{"formula": "Zr2CoAu3", "sg": "P4mm, No. 99", "case": "constrained to the Zr2PdAu3 lattice", "xc": "PBEsol+DMFT", "Sommerfeld coefficient γ [mJ/(mol K²)]": 26.094}
{"formula": "K7Th6F31", "sg": "R3", "xc": "r²SCAN, harmonic, at constant volume", "lattice specific heat at 298 K in the harmonic approximation (r2SCAN) [J/(mol K)]": 986}
{"formula": "Ba3Y2TcO9", "sg": "P-3m1", "xc": "r2SCAN", "hull distance [meV atom⁻¹]": 9, "cohesive energy [eV/atom]": 6.07, "DOS at the Fermi level [per eV per atom]": 0.15, "bare electronic specific heat coefficient γ [mJ/(mol K²)]": 5.1, "D_calc [g/cc]": 5.99}
{"formula": "Sc3CSb", "sg": "Cmcm", "xc": "r2SCAN", "hull distance [meV atom⁻¹]": 35, "cohesive energy [eV/atom]": 5.31, "DOS at the Fermi level [per eV per atom]": 0.66, "bare electronic specific heat coefficient γ [mJ/(mol K²)]": 7.80, "D_calc [g/cc]": 4.69, "formation energy with SOC [eV/atom]": -0.860}
{"formula": "Pd2B", "sg": "C2/m, No. 12", "xc": "PBEsol+DMFT", "Sommerfeld coefficient γ [mJ/(mol K²)]": 2.487}
{"formula": "Hf2V2CN2", "sg": "Imm2", "case": "on the lattice of Hf2Nb2CN2", "xc": "PBEsol+DMFT", "Sommerfeld coefficient γ [mJ/(mol K²)]": 18.676}
{"formula": "GaB3P4", "sg": "Cm, No. 8", "xc": "PET-OMAD-S (machine-learned potential)", "isotropically averaged linear thermal expansion coefficient (TEC) at room temperature [ppm/K]": 3.020, "Grüneisen parameter at room temperature": 0.567, "heat capacity Cp at room temperature [J/(mol K)]": 138.32, "entropy (298.15 K) [J/(mol K)]": 118.48}
{"formula": "VMoCr14", "sg": "Cmmm", "xc": "r2SCAN", "hull distance [meV atom⁻¹]": 40, "cohesive energy [eV/atom]": 3.67, "DOS at the Fermi level [per eV per atom]": 0.19, "bare electronic specific heat coefficient γ [mJ/(mol K²)]": 7.2, "D_calc [g/cc]": 6.91}
{"formula": "Ca2FePtO6", "sg": "P2_1/c, No. 14", "xc": "r²SCAN+U", "hull distance [meV atom⁻¹]": 21, "DOS at the Fermi level [per eV per atom]": 0.50, "bare electronic specific heat coefficient γ [mJ/(mol K²)]": 11.8, "D_calc [g/cc]": 6.23, "formation energy with SOC [eV/atom]": -2.064}
{"formula": "MgRh2B2", "sg": "I4/mmm", "xc": "PBEsol+DMFT", "Sommerfeld coefficient γ [mJ/(mol K²)]": 1.855}
{"formula": "La3Zn4Sn4", "sg": "C2/m", "xc": "r2SCAN", "hull distance [meV atom⁻¹]": 28, "cohesive energy [eV/atom]": 3.41, "DOS at the Fermi level [per eV per atom]": 0.31, "bare electronic specific heat coefficient γ [mJ/(mol K²)]": 8.1, "D_calc [g/cc]": 6.96, "formation energy with SOC [eV/atom]": -0.618}
{"formula": "BaRuZnGa2", "sg": "P4/mmm, No. 123", "xc": "r2SCAN", "hull distance [meV atom⁻¹]": 0.0, "cohesive energy [eV/atom]": 3.57, "DOS at the Fermi level [per eV per atom]": 0.26, "bare electronic specific heat coefficient γ [mJ/(mol K²)]": 3.10, "D_calc [g/cc]": 6.44}
{"formula": "NaBa2AgO4", "sg": "P4/mmm", "xc": "r2SCAN", "phonon entropy Sph(50 K) [J/(mol K)]": 20.8, "phonon entropy Sph(100 K) [J/(mol K)]": 68.8, "phonon entropy Sph(200 K) [J/(mol K)]": 155.2, "phonon entropy Sph(298 K) [J/(mol K)]": 220.8, "phonon entropy Sph(600 K) [J/(mol K)]": 349.6, "phonon entropy Sph(1000 K) [J/(mol K)]": 448.8}
{"formula": "Ti6NiGa2", "sg": "P-62m, No. 189", "xc": "r2SCAN", "hull distance [meV atom⁻¹]": 0.0, "cohesive energy [eV/atom]": 4.67, "DOS at the Fermi level [per eV per atom]": 0.55, "bare electronic specific heat coefficient γ [mJ/(mol K²)]": 11.79, "D_calc [g/cc]": 5.60}
{"formula": "Ag2SbS3", "sg": "Imm2", "xc": "r²SCAN+rVV10", "hull distance [meV atom⁻¹]": 61, "cohesive energy [eV/atom]": 3.21, "DOS at the Fermi level [per eV per atom]": 0.24, "bare electronic specific heat coefficient γ [mJ/(mol K²)]": 3.36, "D_calc [g/cc]": 5.24, "formation energy with SOC [eV/atom]": -0.147}
{"formula": "wolframite-type gallium tantalate (GaTaO4)", "xc": "r2SCAN", "phonon entropy Sph(50 K) [J/(mol K)]": 5.4, "phonon entropy Sph(100 K) [J/(mol K)]": 22.2, "phonon entropy Sph(200 K) [J/(mol K)]": 65.4, "phonon entropy Sph(298 K) [J/(mol K)]": 104.4, "phonon entropy Sph(600 K) [J/(mol K)]": 192.6, "phonon entropy Sph(1000 K) [J/(mol K)]": 264.6}